compound; symmetry; case; method; r2SCAN BTE lattice thermal conductivity along c at 300 K [W m⁻¹ K⁻¹]
orthorhombic ZnAl2GeN4; Pmn21; temperature: 300; r²SCAN; 76.79
CO2-V; -; temperature: 300; r²SCAN; 132.69
SrZn2P2; P-3m1; temperature: 300; r²SCAN; 6.01
monoclinic Hg2Cd2GeS6; Cc; temperature: 300; r2SCAN+rVV10; 0.65
CuAu-ordered GaAlN2; P-4m2; temperature: 300; r²SCAN; 118.65